Simulation summary

MgAg6Al5 (space group Cmmm) by r2SCAN meta-GGA => states at the Fermi level 0.28 per eV per atom
Hg2GeSe4 (space group I-4) by r2SCAN+rVV10 => rms displacement along one axis at 298 K (Hg) 0.157 Å, rms displacement along one axis at 298 K (Ge) 0.106 Å, rms displacement along one axis at 298 K (Se) 0.118 Å